DFT results

At the r2SCAN+U level, K2Mn(SeO4)2·2H2O (space group P-1, #2) shows an electron effective mass m_e* at 4° from a of 0.52 mₑ, an electron effective mass at 17° from [011] of 0.56 mₑ and an electron effective mass at 5° from [01−1] of 0.69 mₑ.